Computed values

1. Al5Ni (space group P2/m, #10): r²SCAN unit cell volume 86.93 Å³, number of formula units Z 1, volume per atom 14.49 Å³
2. TlKRb2Br4 (space group P2/m, #10): LDA unit cell volume 278.7 Å³, number of atoms in the cell 8
3. Zn2TeO5 (space group C2/c, #15): HSE06+D3 unit cell volume 350.1 Å³, number of atoms in the cell 32
4. ScGaAl2N4 (space group P-42m): SevenNet-l3i5+D3(BJ) (machine-learned potential) unit cell volume 92.92 Å³, number of atoms in the cell 8, volume per atom 11.61 Å³
5. Hf2MgK2Se6 (space group C2/m, #12): r²SCAN+rVV10 unit cell volume 600.8 Å³, number of formula units Z 2
6. Mo3IrCuAl3 (space group P3m1): GGA-PBEsol unit cell volume (Z = 1) 123.3 Å³, volume per atom 15.41 Å³
7. ThBaS3 (space group Pnma, #62): r²SCAN+rVV10 unit cell volume 591.8 Å³, number of formula units Z 4
8. Fe3As (space group Cmcm, #63): r²SCAN unit cell volume (Z = 4) 208.2 Å³
9. PdTiGe (space group P63/mmc, #194): GGA-PBEsol unit cell volume 89.71 Å³, number of atoms in the cell 6
10. AlFeN (space group P4/nmm, #129): r²SCAN unit cell volume 60.12 Å³, number of atoms in the cell 6
11. Sn4AsBr5 (space group C2/m, #12): r²SCAN unit cell volume (Z = 2) 684.0 Å³
12. ZrAl2SrO6 (space group R32, #155): SevenNet-0+D3(BJ) (machine-learned potential) unit cell volume (hexagonal axes, 30 atoms) 307.8 Å³
13. Pt12Mn3Ta (space group P4/mmm, #123): r²SCAN unit cell volume (16 atoms) 242.2 Å³
14. TiLi2K2Te4 (space group C222, #21): r²SCAN unit cell volume (18 atoms) 601.6 Å³, volume per atom 33.42 Å³
15. Ga7Zr3 (space group C2/m, #12): PET-OMat-S (machine-learned potential) unit cell volume 357.8 Å³, number of formula units Z 2
16. Hf2N (space group Pnnm, #58): r²SCAN unit cell volume 91.92 Å³, number of formula units Z 2
17. FeLiCl3 (space group Fddd, #70): r²SCAN+rVV10 unit cell volume 1551 Å³, number of formula units Z 16
18. GaAg2SrGe (space group I4mm, #107): HSE unit cell volume 219.8 Å³, number of formula units Z 2, volume per atom 21.98 Å³
19. Sr2P2O2S3 (space group C2/m, #12): r²SCAN unit cell volume (Z = 2) 352.4 Å³
20. Au2Ga2Sn (space group P63/mmc): OFR2 unit cell volume (Z = 2) 199.9 Å³
21. defect chalcopyrite HgGa2S4 (space group I-4): GGA-PBEsol unit cell volume (14 atoms) 310.8 Å³, volume per atom 22.20 Å³
22. Al3Ni2CoY3 (space group P-62m, #189): r²SCAN unit cell volume (Z = 1) 161.7 Å³
23. cubic GeTe (space group Fm-3m, #225): LAK unit cell volume (8 atoms) 227.7 Å³, volume per atom 28.46 Å³
24. ordered AlSb0.75As0.25 (space group P-43m, #215): PET-MAD-S 1.6 (machine-learned potential) unit cell volume 222.5 Å³, number of atoms in the cell 8
25. Be3Cu (space group P-4m2, #115): GGA-PBE unit cell volume (12 atoms) 105.2 Å³
26. AlCoLa (space group C2/m, #12): MACE-MPA-0 (machine-learned potential) unit cell volume (12 atoms) 241.5 Å³
27. AlGa2P2Sb (space group Cm, #8): HSE unit cell volume (Z = 2) 275.0 Å³
28. MoW2GeSi5 (space group Fmm2, #42): PET-MAD-S 1.6 (machine-learned potential) unit cell volume 489.0 Å³, number of atoms in the cell 36
29. Zn3Au2Rh (space group P4/mmm, #123): MACE-MPA-0 (machine-learned potential) unit cell volume 92.13 Å³, number of atoms in the cell 6
30. Ga2FeO4 (space group Imma, #74): HSE unit cell volume (28 atoms) 291.2 Å³, volume per atom 10.40 Å³
31. WMo2N6 (space group C222, #21): r²SCAN unit cell volume (18 atoms) 370.7 Å³
32. CuAlTe2 (space group I-42d): PET-OMAD-S (machine-learned potential) unit cell volume 431.6 Å³, number of formula units Z 4